Calculated properties

Ta2LiSe4 [Pnnm, no. 58] by r2SCAN+rVV10 -> unit cell volume 280.3 Å³, number of atoms in the cell 14, volume per atom 20.02 Å³
Li2RbAs [Fm-3m, no. 225] by vdW-DF3-opt1 -> unit-cell volume (16 atoms) 338.4 Å³
Ca3SrS4 [Cmmm, no. 65] by BEEF-vdW -> conventional cell volume 397.8 Å³, number of formula units Z 2
Cs3F2Cl [P-3m1, no. 164] by r2SCAN+D4 -> cell volume (6 atoms) 187.5 Å³
NiSr2Si3 [Fmmm, no. 69] by DFT-r2SCAN -> cell volume V (48 atoms) 1066 Å³
CoNi9Sb2 [P4/mmm] by DFT-r2SCAN -> volume of the unit cell 143.5 Å³, number of atoms in the cell 12
Sn2Ni2CuAg3 [Amm2, no. 38] by DFT-PBEsol -> unit-cell volume 248.8 Å³, number of formula units Z 2
Zr2CSi [R-3m] by DFT-PBE -> conventional cell volume (hexagonal axes) 194.6 Å³, number of formula units Z 3, volume per atom 16.22 Å³
Co3Ge4 [C2/m] by DFT-r2SCAN -> unit-cell volume (14 atoms) 193.3 Å³
AlLa3O6 [Amm2, no. 38] by DFT-PBE -> volume of the conventional unit cell 298.5 Å³, number of formula units Z 2, volume per atom 14.93 Å³
AgLa [Pm-3m, no. 221] by DFT-PBEsol -> unit-cell volume 52.77 Å³, number of formula units Z 1, volume per atom 26.39 Å³
InTa4Te4Se4 [F-43m, no. 216] by DFT-r2SCAN -> cell volume 1375 Å³, number of formula units Z 4, volume per atom 26.44 Å³
Bi2Ga2Se5 [P-3m1, no. 164] by r2SCAN+rVV10 -> cell volume 226.4 Å³, number of atoms in the cell 9, volume per atom 25.15 Å³
quartz-type BPO4 [P3_221, no. 154] by DFT-PBE -> unit cell volume 180.2 Å³, number of atoms in the cell 18, volume per atom 10.01 Å³
ZnCd2S2Te [Imm2, no. 44] by PET-MAD-S 1.6 (machine-learned potential) -> unit-cell volume (12 atoms) 315.6 Å³
Cu6Ta7 [R-3m, no. 166] by DFT-r2SCAN -> cell volume V (hexagonal axes, Z = 3) 582.8 Å³